Simulation summary

Crystal; Space group; Functional; Remark; Result
N2ScY; C2, no. 5; PET-MAD-S 1.6 (machine-learned potential); -; unit cell volume (24 atoms) 313.4 Å³
MnP4Ru; P2/m, no. 10; DFT-r2SCAN; doubtful; "unit cell volume 86.78 Å³; number of formula units Z 1"
CuSeO4 (copper selenate); P21/m, no. 11; DFT-r2SCAN; -; unit cell volume (Z = 2) 146.3 Å³
Ag2AlLi; Fm-3m, no. 225; DFT (LDA); -; "unit cell volume 234.6 Å³; number of formula units Z 4"
Cd2SeTe; P-4m2, no. 115; DFT-r2SCAN; -; "unit cell volume 128.0 Å³; number of atoms in the cell 4; volume per atom 31.99 Å³"
elpasolite-type F6GaK2Na; -; optB88-vdW; -; "unit cell volume 566.9 Å³; number of atoms in the cell 40"
Au4In4Sr; P42/nmc, no. 137; DFT-r2SCAN; -; unit cell volume (Z = 2) 435.6 Å³
Ag3RhSc4; P4/mmm, no. 123; r2SCAN+rVV10; -; "unit cell volume (Z = 1) 150.4 Å³; volume per atom 18.80 Å³"